Simulation summary

* Mg2ScSn (P4/mmm), at 4 GPa: BEEF-vdW average volume per atom 21 Å³/atom
* L10 VIr: r2SCAN meta-GGA K_0 275 GPa
* K2ReCl2F4 (P-1): r2SCAN meta-GGA net magnetic moment μ 0.0 Bohr magnetons per atom
* tetragonal zinc beryllium telluride (ZnBe4Te5) (I-4m2, no. 119): r2SCAN+rVV10 rigidity modulus 38 GPa, elastic modulus 94 GPa
* rhombohedral In4AlAs3Sb2 (R3m, no. 160), -1.5% isotropic strain within the (0001) plane: DFT (PBEsol) N(E) within ~0.2 eV of E_F 0.040 states/eV per atom, energy difference ΔE with respect to the unstrained lattice 4.424 meV atom⁻¹, average of the two in-plane principal stresses (tension taken as positive) -1.627 GPa
* Ir5PtAl6 (Cmmm): r2SCAN meta-GGA K_0 241 GPa
* monoclinic Ag2Mg2TeO6 (C2/m, no. 12): HSE06 hybrid DFT calculated E_g (direct) 2.84 eV
* KNa3Te2 (P-4m2), on the lattice of KNa3Se2: HSE06 hybrid DFT calculated direct band gap 3.415 eV
* GaHf4S8 (R-3m): r2SCAN meta-GGA color coordinate L* 58, a* 2, CIELAB b* (+ yellow, − blue) -12, metric chroma C*_ab 12
* olivine LiCoAsO4: r2SCAN+U E_f -1.7 eV/atom
* monoclinic YSi4B18C (C2/m, no. 12): r2SCAN meta-GGA E_hull 2 meV atom⁻¹, cohesive energy (E_coh) 6.14 eV/atom, crystal density 2.90 g/cc
* α-MnSO4: BEEF-vdW spin moment per Mn atom 4.20 μ_B [measured: ordered moment = 4.8 μB (orthorhombic, for Mn, 4.2 K)]
* monoclinic barium beryllium oxide (Ba3Be2O5) (P21/c, no. 14): HSE06 hybrid DFT calculated E_g (direct) 5.10 eV, calculated band-gap energy (incl. SOC) 5.01 eV
* monoclinic intermetallic Y2PdSn2 (C2/m, no. 12): r2SCAN meta-GGA Y 4d partial density of states at the Fermi level per eV per Y atom 0.90, Pd 4d partial density of states at the Fermi level per eV per Pd atom 0.21, Sn 5s partial density of states at the Fermi level per eV per Sn atom 0.016, Sn 5p partial density of states at the Fermi level per eV per Sn atom 0.25
* tetragonal cesium barium fluoride (CsBa2F5) (I4/mmm, no. 139): PET-MAD-S 1.6 (machine-learned potential) wavenumber of the lowest-lying optical phonon at the Brillouin zone centre (negative if imaginary) -73.70 cm^-1
* C6H16Cl2N2O3 (P21): r2SCAN+rVV10 E_hull 122 meV atom⁻¹, cohesive energy (E_coh) 4.12 eV/atom, crystal density 1.39 g/cc